DFT results

At the HSE06 level, Y₃AlTe₄Se₂ (space group Cmc2₁) shows a computed band gap of 1.6 eV.